Crystal  Symmetry  System  Functional  Result
monoclinic hafnium oxide  -  nitrogen at the oxygen position neighboring an oxygen-site vacancy  r²SCAN  metastable ε(+2/+3) − E_v 0.55 eV; metastable ε(+1/+2) − E_v 0.42 eV
orthorhombic Ca₄AsNTe  No. 63  -  r2SCAN+rVV10 and r2SCAN  Fröhlich coupling constant α for electrons 1.35; electron polaron binding energy 41 meV; m*_pol (electron) 0.44 m_e; Fröhlich coupling constant α for holes 1.46; hole-polaron binding energy E_b 44 meV; hole-polaron mass m_pol 0.58 m_e